We ran r2SCAN on monoclinic Cu3KSi4O12 (C2/m, monoclinic) and found that its conventional cell volume (Z = 2) is 474.0 Å³.
We ran HSE06 on vanadium dioxide(M) and found that its volume of the unit cell (Z = 4) is 118.4 Å³ and its volume per atom is 9.870 Å³.
When rock-salt europium(II) selenide is calculated with HSEsol, the unit cell volume (8 atoms) is 229.5 Å³.
When tetragonal MgKP (P4/nmm, tetragonal) is calculated with r2SCAN, the volume of the conventional unit cell (6 atoms) is 149.6 Å³.
We ran r2SCAN on monoclinic PbK2SSe (P21/m, monoclinic) and found that its volume of the conventional unit cell is 365.1 Å³, its number of atoms in the cell is 10 and its volume per atom is 36.51 Å³.
When orthorhombic Zn5Mn (Cmmm, orthorhombic) is calculated with PET-OMat-S (machine-learned potential), the cell volume (12 atoms) is 171.3 Å³.
We ran PET-OMat-S (machine-learned potential) on rhombohedral PbHfCs4Cl12 (R-3m, rhombohedral) and found that its cell volume (hexagonal axes) is 1890 Å³ and its number of atoms in the cell is 54.
When trigonal Hg5CoO6 (P3m1, trigonal) is calculated with CHGNet 0.3.0 (machine-learned potential) (remark: doubtful: it relaxed to a cell whose proportions differ from the given one's by over 8%), the volume of the unit cell (12 atoms) is 205.2 Å³.
We ran r²SCAN+rVV10 on monoclinic Hf3Sr2S8 (C2/m, monoclinic) and found that its volume of the conventional unit cell is 655.7 Å³ and its number of formula units Z is 2.
We ran r²SCAN+rVV10 on orthorhombic PbTl2At4 (Cmmm, orthorhombic) and found that its unit cell volume (Z = 2) is 669.8 Å³.
We ran r2SCAN on wurtzite zinc(II) selenide (P63mc, hexagonal) and found that its volume of the conventional unit cell is 91.02 Å³ and its number of formula units Z is 2.
When orthorhombic Sn2Ir2Mg (Pmmn, orthorhombic) is calculated with r2SCAN, the cell volume (Z = 2) is 188.0 Å³ and the volume per atom is 18.80 Å³.